r2SCAN+rVV10 run on Rh2OS2 (P3221) finished: conventional cell volume = 205.8 Å³, number of formula units Z = 3
DFT-PBEsol run on Al4Te3S (Pm-3m) finished: conventional cell volume = 181.6 Å³, number of formula units Z = 1, volume per atom = 22.70 Å³
DFT-r2SCAN run on Pd19Ge12 (C2) finished: conventional cell volume = 982.7 Å³, number of formula units Z = 2
r2SCAN+rVV10 run on SnGe5Te7 (Cmc21) finished: conventional cell volume = 1449 Å³, number of formula units Z = 4
PET-OMAD-S (machine-learned potential) run on ordered Cd0.5Zn0.5O (P3m1) finished: conventional cell volume = 55.38 Å³, number of atoms in the cell = 4
DFT-r2SCAN run on InGa2AlP4 (P-42m) finished: conventional cell volume (8 atoms) = 172.6 Å³
DFT-PBEsol run on Ce2PdIn8 (P4/mmm) finished: conventional cell volume (Z = 1) = 260.3 Å³
DFT-r2SCAN run on GaCr2V2S8 (Imm2) finished: conventional cell volume (Z = 2) = 479.4 Å³, volume per atom = 18.44 Å³
DFT-PBEsol run on Sm3TiSb5 (P63/mcm) finished: conventional cell volume = 451.1 Å³, number of atoms in the cell = 18, volume per atom = 25.06 Å³
DFT-r2SCAN run on Ag2InO4 (I41/a) finished: conventional cell volume = 335.6 Å³, number of formula units Z = 4
DFT-HSE06 run on Mg2GeO4 (magnesium orthogermanate) (Fd-3m) finished: conventional cell volume (56 atoms) = 559.9 Å³, volume per atom = 9.998 Å³
DFT-r2SCAN run on HgAl4Sb4S (R3m) finished: conventional cell volume (hexagonal axes) = 863.9 Å³, number of atoms in the cell = 30
rVV10 run on C4Br6 (C2/m) finished: conventional cell volume = 588.0 Å³, number of formula units Z = 2, volume per atom = 29.40 Å³
DFT-r2SCAN run on Sr2NiZnN (P4/mmm) finished: conventional cell volume = 105.1 Å³, number of formula units Z = 1, volume per atom = 21.03 Å³
DFT-r2SCAN run on Ba3CuZnSb3 (R3) finished: conventional cell volume (hexagonal axes, 24 atoms) = 814.8 Å³
DFT-HSE06 run on Sr2SiO4 (strontium orthosilicate) (Fddd) finished: conventional cell volume (56 atoms) = 851.4 Å³